Simulation summary

Task: estimate the rev-vdW-DF2 result for monoclinic Ga4In2TeS3Se2 (Cm).
Answer: unit cell volume (24 atoms) 622.1 Å³